crystal  symmetry  method  result
CaMoF5  C2/c  r2SCAN+U  average Bader charge of Ca 1.72 e; average Bader charge of Mo 2.20 e; average Bader charge of F -0.78 e
Mn2Pd8Ga  Immm  r2SCAN meta-GGA  average Bader charge of Mn 0.93 e; average Bader charge of Pd -0.32 e; average Bader charge of Ga 0.67 e